Computed values

Q: What does r²SCAN and r²SCAN+rVV10 give for MoS4Se2W2 [P-6m2, No. 187]?
A: The frequency of the highest polar LO mode is 433 cm-1.

Task: estimate the r²SCAN and r²SCAN+rVV10 result for ZnIn2Te2Se2 [C2].
Answer: frequency of the highest polar LO mode 217 cm-1

Task: estimate the r²SCAN+rVV10 and HSE06 result for C16H14FeN6S4 [P-1, No. 2].
Answer: frequency of the highest polar LO mode 3347 cm-1

Task: estimate the r²SCAN result for Cs2CaH4 (cesium calcium hydride) [I4/mmm, No. 139].
Answer: frequency of the highest polar LO mode 1104 cm-1

Q: What does r²SCAN and r²SCAN+rVV10 give for Cs2Au2Se3 [C2/c]?
A: The frequency of the highest polar LO mode is 247 cm-1.

Task: estimate the r²SCAN result for Bi3ScO6 [R-3].
Answer: frequency of the highest polar LO mode 631 cm-1

Q: What does r²SCAN give for GeO6S2 [P21/c, No. 14]?
A: The frequency of the highest polar LO mode is 1011 cm-1.

Q: What does r²SCAN give for potassium pentafluorobismuthate(III) [Pnma, No. 62]?
A: The frequency of the highest polar LO mode is 442 cm-1.

Task: estimate the r²SCAN+U and HSE06 result for BaMnO3 [P63cm].
Answer: frequency of the highest polar LO mode 689 cm-1

Q: What does r²SCAN and HSE06 give for F6MgSb [R-3, No. 148]?
A: The frequency of the highest polar LO mode is 574 cm-1.

Task: estimate the r²SCAN result for Ba3In2MoO9 (barium indium molybdenum oxide) [P-3m1, No. 164].
Answer: frequency of the highest polar LO mode 754 cm-1

Task: estimate the r²SCAN+U and HSE06 result for cerium carbonate fluoride [P-62c, No. 190].
Answer: frequency of the highest polar LO mode 1572 cm-1

Q: What does r²SCAN+U and HSE06 give for MgMnTi2O6 (magnesium manganese titanium oxide) [R3, No. 146]?
A: The frequency of the highest polar LO mode is 791 cm-1.

Q: What does r²SCAN and r²SCAN+rVV10 give for titanium trisulfide [P21/m, No. 11]?
A: The frequency of the highest polar LO mode is 569 cm-1.

Task: estimate the r²SCAN result for C2O6RbSm [C2/c, No. 15].
Answer: frequency of the highest polar LO mode 1625 cm-1

Task: estimate the r²SCAN+U and HSE06 result for Mn2ZrWO8 (manganese zirconium tungsten oxide) [Cmmm, No. 65].
Answer: frequency of the highest polar LO mode 796 cm-1

Task: estimate the r²SCAN+U and HSE06 result for ludwigite-type BGaNi2O5.
Answer: frequency of the highest polar LO mode 1373 cm-1

Q: What does r²SCAN give for fluorite-type mercury(II) fluoride?
A: The frequency of the highest polar LO mode is 339 cm-1.

Q: What does r²SCAN give for marcasite FeTe2 [Pnnm]?
A: The frequency of the highest polar LO mode is 307 cm-1.

Task: estimate the r²SCAN and r²SCAN+rVV10 result for AgInSeS [Cc].
Answer: frequency of the highest polar LO mode 336 cm-1

Q: What does r²SCAN+U and HSE06 give for B2MgMnO5 [P-1, No. 2]?
A: The frequency of the highest polar LO mode is 1547 cm-1.

Task: estimate the r²SCAN and r²SCAN+rVV10 result for MgZnTe2 (magnesium zinc telluride) [Pmn21, No. 31].
Answer: frequency of the highest polar LO mode 294 cm-1

Task: estimate the r²SCAN result for BiO6SbZr [P-31c, No. 163].
Answer: frequency of the highest polar LO mode 682 cm-1

Q: What does r²SCAN and r²SCAN+rVV10 give for Ba2CaSe3 [P-3m1]?
A: The frequency of the highest polar LO mode is 233 cm-1.